[PBE] ScV₂N₂I [P-6m2, no. 187] (remark: another spin order may be lower): M_tot = 0.73 μB per formula unit
[r²SCAN] Pb2PtO4 [Pbam]: M_tot = 0.00 μB per formula unit